First-principles data

1. In2Sn3S7 (P21/m): r2SCAN + SOC (remark: The undoped crystal's own electrons and holes change the coefficient by 10 μV/K or more up to 10¹⁸ per cm³ at 600 K and up to 10¹⁹ at 900 K, and the second set's often at heavier doping and lower temperature too. Those values hang on the gap, and on giving electrons and holes the same relaxation time. r2SCAN usually makes a gap too narrow. HSE06 gives these bands a gap of 1.02 eV) Seebeck coefficient α at 600 K without doping -109 μV/K, Seebeck coefficient α at 900 K without doping -59 μV/K